crystal & symmetry & system & functional & remark & result \\
\hline
NbSe3 & P21/m & - & r2SCAN0 & - & formation energy -0.83 eV/atom \\
Pb2SeTe & Pmm2 & +1.6% uniaxial strain along [010] & DFT (LDA) & - & volume 30.4 Å³/atom \\
triclinic Mo$_2$Ag$_2$O$_7$ & - & - & DFT-r2SCAN & - & mean Bader charge (Ag) 0.80 e; mean Bader charge (Mo) 2.76 e; mean Bader charge (O) -1.02 e \\
AlRu$_4$Ge$_3$ & R3 & (10$\bar{1}$1) slab & DFT-r2SCAN & on the first side of (10−11), next to Al, Ge and Ru & barrier to splitting gaseous N2 in r2SCAN 1.57 eV; barrier to splitting adsorbed N2 in r2SCAN 2.68 eV; transition-state energy for splitting N2 in r2SCAN 1.570 eV; energy of N2's fragments side by side in r2SCAN 0.68 eV \\
CoGe$_2$ & P4$_2$/mnm & (001) plane strained biaxially by +2% & DFT (LDA) & - & density of states within about 0.2 eV of the Fermi level 0.560 states/eV per atom \\
Cu$_2$CdSi$_{0.875}$Ge$_{0.125}$S$_4$ & Pmn2$_1$ & randomly mixed alloy & DFT-HSE06 & - & computed band gap with spin-orbit coupling 2.22 eV; computed gap bowing 0.23 eV \\
Sn$_2$Co$_3$Zr$_2$ & R3m & - & DFT-r2SCAN & - & volume 16.9 Å³/atom \\
Ga$_7$NAs$_6$ & R3 & - & GW (G0W0 from r2SCAN) & - & computed band gap 1.23 eV \\
CoGe$_{13}$Si$_{17}$P & P1 & - & DFT-r2SCAN & - & mean Bader charge (Co) -0.07 e; mean Bader charge (Ge) -0.17 e; mean Bader charge (Si) 0.19 e; mean Bader charge (P) -0.90 e \\
BiScPb$_2$O$_6$ & R$\bar{3}$ & uniaxially strained by +1.5% along [0001] & DFT-HSE06 & - & computed band gap 2.78 eV \\
AlYGeO$_5$ & Pbam & free carriers (electrons) & HSE06 + spin-orbit coupling & - & highest power factor over relaxation time (300 K) 2.8 ×10¹⁰ W/(m K² s); highest power factor over relaxation time (600 K) 7.5 ×10¹⁰ W/(m K² s); highest power factor over relaxation time (900 K) 13 ×10¹⁰ W/(m K² s) \\
BiMg$_2$N & R$\bar{3}$m & neutral point defect Mg$_{Bi}$, 28-atom supercell, referenced to the pure elements & DFT-r2SCAN & - & formation energy 0.37 eV \\